Computed values

## La₂Pt₂O₇ (No. 227), temperature: 300
Boltzmann equation in r²SCAN results
lattice thermal conductivity (κxx + κyy + κzz)/3 at room temperature in r2SCAN: 12.4 W/m-K
minimum over directions of the lattice thermal conductivity κl at room temperature from r2SCAN Boltzmann transport: 12.40 W/m-K
max-to-min anisotropy ratio of the phonon thermal conductivity at room temperature from r²SCAN BTE calculations: 1.00
mean relative phonon linewidth at room temperature (r2SCAN): 1.6 %
Wigner coherence term as a fraction of the total lattice thermal conductivity at room temperature (r2SCAN, Boltzmann transport): 3.47 %

## La₆BO₆N₃ (No. 36), temperature: 300
Boltzmann equation in r²SCAN results
lattice thermal conductivity (κxx + κyy + κzz)/3 at room temperature in r2SCAN: 2.08 W/m-K
minimum over directions of the lattice thermal conductivity κl at room temperature from r2SCAN Boltzmann transport: 1.68 W/m-K
max-to-min anisotropy ratio of the phonon thermal conductivity at room temperature from r²SCAN BTE calculations: 1.55
average frequency-normalised phonon linewidth at room temperature (Boltzmann transport, r2SCAN): 4.20 %
Wigner coherence term as a fraction of the total lattice thermal conductivity at room temperature (r2SCAN, Boltzmann transport): 26.89 %